PET-OMat-S (machine-learned potential) predicts that Pt2VSe4Te2 in C2/m has a unit cell volume of 432.7 Å³ and a number of atoms in the cell of 18.

MACE-MPA-0 (machine-learned potential) predicts that Al2ZrBa3O9 in P-3m1 has a unit cell volume of 198.9 Å³ and a number of formula units Z of 1.

GFN1-xTB (tight binding) gives Al4In3P4As3 in R3m a cell volume (hexagonal axes, Z = 3) of 979.5 Å³.

r2SCAN predicts that NiAg2Cu4 in Cm has a cell volume V (14 atoms) of 181.4 Å³.